Simulation summary

According to r2SCAN with HSE06 band edges, interstitial H in Sr3O(CO4) [I4/mcm] (in the growth that favours it most) has a formation energy at the VBM for charge state +1 of -1.30 eV and a formation energy at the VBM for charge state -1 of 6.46 eV. At the r2SCAN with HSE06 band edges level, a magnesium-on-barium antisite (Mg_Ba) in Ba2MgO7Si2 [P-421m, No. 113] (in the growth that favours it most) shows a formation energy at the VBM for charge state -1 of 7.66 eV and a formation energy at the VBM for charge state -2 of 14.24 eV. At the r2SCAN with HSE06 band edges level, substitutional lithium on the calcium site (Li_Ca) in double perovskite Ca2MgO6W (in the growth that favours it most) shows a formation energy at the VBM for charge state +1 of 1.38 eV, a formation energy at the VBM for charge state 0 of 1.91 eV and a formation energy at the VBM for charge state -1 of 3.19 eV. At the r2SCAN with HSE06 band edges level, a magnesium-on-tin antisite (Mg_Sn) in MgO5Sn2 [Cmcm, No. 63] (in the growth that favours it most) (remark: further charges may be stable) shows a formation energy at the VBM for charge state 0 of 2.71 eV, a formation energy at the VBM for charge state -1 of 4.50 eV and a formation energy at the VBM for charge state -2 of 6.70 eV. At the r2SCAN with HSE06 band edges level, substitutional nickel on the tantalum site (Ni_Ta) in Ag2O11Ta4 [R-3c, No. 167] (site 6b at 0 0 0, in equilibrium with the phases into which the crystal would decompose) shows a formation energy at the VBM for charge state +1 of 2.24 eV, a formation energy at the VBM for charge state 0 of 3.03 eV, a formation energy at the VBM for charge state -1 of 3.96 eV, a formation energy at the VBM for charge state -2 of 5.40 eV and a formation energy at the VBM for charge state -3 of 6.93 eV. According to r2SCAN with HSE06 band edges, a vacancy on the titanium sublattice (V_Ti) in CaHfO7Ti2 [P-1, No. 2] (site 2i at 0.08 0.48 0.25, in the growth that favours it most) has a formation energy at the VBM for charge state +4 of 0.64 eV, a formation energy at the VBM for charge state +3 of 1.21 eV, a formation energy at the VBM for charge state +1 of 3.82 eV, a formation energy at the VBM for charge state 0 of 5.27 eV, a formation energy at the VBM for charge state -1 of 7.18 eV and a formation energy at the VBM for charge state -2 of 8.93 eV. According to r2SCAN+rVV10 with HSE06 band edges, substitutional phosphorus on the nitrogen site (P_N) in C6H3N2SBr [P-1, No. 2] (site 2i at 0.36 0.05 0.69, in equilibrium with the phases into which the crystal would decompose) has a formation energy at the VBM for charge state +1 of 2.11 eV and a formation energy at the VBM for charge state 0 of 1.83 eV. According to r2SCAN with HSE06 band edges, a vacancy on the sulfur sublattice (V_S) in CdCu2S2Se2Sn [C2, No. 5] (in the growth that favours it most) (remark: further charges may be stable) has a formation energy at the VBM for charge state 0 of 0.96 eV. According to r2SCAN with HSE06 band edges, substitutional lithium on the zinc site (Li_Zn) in SZn [P3m1, No. 156] (site 1b at 1/3 2/3 0.13, in the growth that favours it most) (remark: further charges may be stable) has a formation energy at the VBM for charge state +1 of 1.44 eV, a formation energy at the VBM for charge state 0 of 1.10 eV and a formation energy at the VBM for charge state -1 of 1.53 eV. At the r2SCAN with HSE06 band edges level, Cl on O's site in tetragonal BaTiO3 [P4mm] (site 1b at 0.5 0.5 0.04, in the growth that favours it most) (remark: further charges may be stable; By its imaginary polar vibration the perfect crystal would distort at 0 K, and these numbers are for the undistorted form) shows a formation energy at the VBM for charge state 0 of 2.52 eV. According to r2SCAN with HSE06 band edges, In on Se's site in chalcopyrite CuInSe2 [I-42d] (in the growth that favours it most) has a formation energy at the VBM for charge state +1 of 1.38 eV and a formation energy at the VBM for charge state 0 of 2.13 eV. At the r2SCAN with HSE06 band edges level, a vacancy on the indium sublattice (V_In) in In2O5Ti [Pnma, No. 62] (site 4c at 0.1 0.25 0.08, in the growth that favours it most) (remark: further charges may be stable) shows a formation energy at the VBM for charge state +3 of 1.55 eV, a formation energy at the VBM for charge state +2 of 2.24 eV, a formation energy at the VBM for charge state +1 of 3.61 eV, a formation energy at the VBM for charge state 0 of 5.32 eV, a formation energy at the VBM for charge state -1 of 6.49 eV and a formation energy at the VBM for charge state -3 of 10.12 eV. According to r2SCAN with HSE06 band edges, substitutional chlorine on the oxygen site (Cl_O) in ilmenite-type O3SnZn (in the growth that favours it most) (remark: further charges may be stable) has a formation energy at the VBM for charge state 0 of 2.27 eV. According to r2SCAN+rVV10 with HSE06 band edges, a tellurium-on-gallium antisite (Te_Ga) in AlGaTe3 [Cc, No. 9] (in the growth that favours it most) has a formation energy at the VBM for charge state +3 of 0.98 eV, a formation energy at the VBM for charge state +1 of 0.95 eV, a formation energy at the VBM for charge state 0 of 1.36 eV, a formation energy at the VBM for charge state -1 of 1.97 eV, a formation energy at the VBM for charge state -2 of 3.22 eV and a formation energy at the VBM for charge state -3 of 4.60 eV. According to r2SCAN with HSE06 band edges, interstitial In in PrInO3 [Pnma] (in the growth that favours it most) (remark: further charges may be stable) has a formation energy at the VBM for charge state +3 of -2.93 eV and a formation energy at the VBM for charge state +1 of 3.02 eV. According to r2SCAN with HSE06 band edges, substitutional sulfur on the oxygen site (S_O) in orthorhombic-I O2Zr (site 8c at 0.13 0.71 0.37, in the growth that favours it most) (remark: further charges may be stable) has a formation energy at the VBM for charge state +4 of -4.95 eV, a formation energy at the VBM for charge state +3 of -2.62 eV, a formation energy at the VBM for charge state +2 of -1.70 eV, a formation energy at the VBM for charge state +1 of 0.48 eV and a formation energy at the VBM for charge state 0 of 2.10 eV.